Calculated properties

[r2SCAN+U] Co(VO)2(PO4)2 (P21/c, monoclinic): isochoric heat capacity (50 K) = 27 J/(mol K), isochoric heat capacity (100 K) = 92 J/(mol K), isochoric heat capacity (200 K) = 190 J/(mol K), isochoric heat capacity (298 K) = 248 J/(mol K), isochoric heat capacity (600 K) = 326 J/(mol K), isochoric heat capacity (1000 K) = 354 J/(mol K)
[PBEsol+DMFT] trinickel silicide (Ni3Si) (Fm-3m, cubic): electronic heat capacity coefficient γ = 7.652 mJ/(mol K²)
[PBEsol+DMFT] HfPdBi (P-62m, hexagonal): electronic heat capacity coefficient γ = 5.535 mJ/(mol K²)
[PBEsol+DMFT] ordered Hf0.25Ti0.75Au (Fmm2, orthorhombic): electronic heat capacity coefficient γ = 13.536 mJ/(mol K²)
[r2SCAN meta-GGA] Ag2Al3 (R-3m, rhombohedral): energy above hull = 16 meV/atom, cohesive energy = 3.32 eV/atom, states at Fermi level = 0.27 per eV per atom, unenhanced Sommerfeld coefficient = 3.15 mJ/(mol K²), density = 6.01 g/cm³
[r2SCAN meta-GGA] ScGaAl2 (P4/mmm): energy above hull = 0.0 meV/atom, cohesive energy = 4.01 eV/atom, states at Fermi level = 0.30 per eV per atom, unenhanced Sommerfeld coefficient = 2.84 mJ/(mol K²), density = 4.16 g/cm³
[r2SCAN meta-GGA] Ca3Au9Al2 (Immm, orthorhombic): energy above hull = 59 meV/atom, cohesive energy = 3.77 eV/atom, states at Fermi level = 0.29 per eV per atom, unenhanced Sommerfeld coefficient = 9.4 mJ/(mol K²), density = 11.3 g/cm³, formation energy with spin-orbit coupling = -0.614 eV/atom
[PBEsol+DMFT] Ti6In2N (P-3m1, trigonal): electronic heat capacity coefficient γ = 38.826 mJ/(mol K²)